Formula & Symmetry & Case & Functional & Mean outward shift of the defect site's first shell of neighbours [Å] & Largest shift of a host atom [Å] \\
\hline
NbMoN$_2$ & No. 51 & neutral vacant nitrogen site ($\mathrm{Va_{N}}$) (next to 2 Mo and 4 Nb), 32-atom simulation cell & DFT-r2SCAN & 0.026 & 0.053 \\
Hf$_5$MoN$_6$ & No. 187 & neutral vacant hafnium site ($\mathrm{Va_{Hf}}$) (site 3 of 3), 48-atom simulation cell & DFT-r2SCAN & 0.088 & 0.121 \\
Be3HgZn2Te6 & P3m1 & neutral Be vacancy (site 2 of 3), 36-atom cell & DFT-r2SCAN & -0.019 & 0.520 \\
Sr3PtGa3Ge2 & P31m & neutral Sr vacancy, 27-atom cell & DFT-r2SCAN & -0.196 & 1.049 \\
Mg2CuTeO6 & P1 & neutral vacancy on the O sublattice (site 5 of 6), 30-atom simulation cell & DFT-r2SCAN & 0.078 & 0.183 \\
HgZn$_4$S$_3$Se$_2$ & No. 44 & neutral selenium antisite on the sulfur site ($\mathrm{Se_{S}}$) (site 3 of 3), 30-atom simulation cell & DFT-r2SCAN & 0.085 & 0.091 \\
TaAu$_4$ & No. 12 & neutral gold antisite on the tantalum site ($\mathrm{Au_{Ta}}$), 30-atom simulation cell & DFT-r2SCAN & 0.043 & 0.097 \\
MnN$_4$H$_8$Cl$_2$ & No. 12 & neutral vacant chlorine site ($\mathrm{Va_{Cl}}$), 45-atom simulation cell & DFT-HSE06 & 0.019 & 0.149 \\